Calculated properties

With RPBE, we obtain for MnGeSSe (space group #31) (remark: another spin order may be lower) a M_tot of 4.90 μB per formula unit.